First-principles data

- rhombohedral LaBr<sub>2</sub>I (R-3m, rhombohedral): vdW-DF-cx lowest ω<sub>opt</sub>(Γ) (< 0 if imaginary) 38.13 1/cm